Calculated properties

Within r2SCAN, KNiAu3C6N6 [P312, #149] is found to have an effective mass of conduction electrons within the a–b plane of 0.27 m₀ and an electron mass parallel to the c-axis of 1.6 m₀.
La2SrS2H4 [I4/mmm, #139] was studied in r2SCAN (remark: without LO-TO splitting), where its highest Γ-point phonon frequency equals 1058 1/cm.
γ-LiFeO2 [I41/amd] was studied in r2SCAN+U, where its specific heat c_v at 298 K equals 0.808 J g⁻¹ K⁻¹.
NH4HPO3F [P-1, #2] was studied in r2SCAN+rVV10, where its nearest-neighbour H–O distance equals 1.01 angstrom, its nearest-neighbour N–H distance equals 1.02 angstrom, its nearest-neighbour P–O distance equals 1.49 angstrom and its nearest-neighbour P–F distance equals 1.58 angstrom.
Within r2SCAN, LaMoO4Br [Pc] (remark: signs depend on the cell's orientation) is found to have an ionic contribution to the electro-optic coefficient r42 of 2.21 pm/V, an ionic contribution to the electro-optic coefficient r33 of 1.68 pm/V, an ionic contribution to the electro-optic coefficient r23 of 0.49 pm/V, an ionic contribution to the electro-optic coefficient r13 of -0.57 pm/V, an ionic contribution to the electro-optic coefficient r62 of -0.05 pm/V and an ionic contribution to the electro-optic coefficient r21 of -0.04 pm/V.
Within r2SCAN, intermetallic CaMg2Ni [Cmcm, #63] is found to have a magnitude of C_Q(Mg) of 4.68 MHz, a highest Mg NQR frequency of 1.24 MHz, a V_zz at the Ni nucleus of -0.83 ×10²¹ V/m², a quadrupole asymmetry parameter for nickel of 0.90, a magnitude of C_Q(Ni) of 3.27 MHz and a highest Ni NQR frequency of 1.84 MHz.
Within r2SCAN+rVV10, intermetallic SrCuGa6 [P4/mmm, #123] is found to have an electronic density of states near the Fermi level (within about 0.4 eV) of 0.234 states/eV per atom.
Within r2SCAN, PbNiC2O6 [R-3m] is found to have a V/N of 11.5 A^3/atom.
Within r2SCAN, V2WB6 (vanadium tungsten boride) [P6/mmm, #191] is found to have a V_zz at the B nucleus of 0.24 ×10²¹ V/m², a quadrupole asymmetry parameter for boron of 0.70, a magnitude of C_Q(B) of 0.238 MHz and a highest B NQR frequency of 0.128 MHz.
Within r2SCAN, Ba2EuWO6 (barium europium tungsten oxide) [R-3, #148] is found to have a total magnetic moment per atom of 0.70 μ_B/atom.
Sr2CuFeO3S [P4/nmm] was studied in r2SCAN and PBEsol+U, where its low-frequency dielectric constant equals 18.0.
Within DD-PBE0, MgSr2O2ClBr [I4mm, #107] is found to have a calculated lowest direct bandgap of 6.799 eV.